First-principles data

Crystal, Symmetry, Method, Result
TiRuIr6, P4/mmm, SCAN, unit cell volume (Z = 1) 109.1 Å³; volume per atom 13.64 Å³
GaB5N3P3, P-6m2, rev-vdW-DF2, unit cell volume 158.8 Å³; number of formula units Z 1; volume per atom 13.24 Å³
Ti3TaC2, R-3m, GGA-PBEsol, unit cell volume (hexagonal axes) 469.8 Å³; number of atoms in the cell 36
Cu3MgS8, P2/m, r²SCAN, unit cell volume 205.4 Å³; number of atoms in the cell 12
La2CoSn, R3m, GGA-PBEsol, "unit cell volume (hexagonal axes, Z = 3) 286.6 Å³; volume per atom 23.89 Å³"
pyrite-type RuTe2, -, r²SCAN, unit cell volume (12 atoms) 267.2 Å³
Zn2SiGeN4, Pc, PET-MAD-S 1.6 (machine-learned potential), unit cell volume 172.7 Å³; number of formula units Z 2
RhPt5, Cmmm, r²SCAN+SOC, unit cell volume 180.5 Å³; number of formula units Z 2; volume per atom 15.04 Å³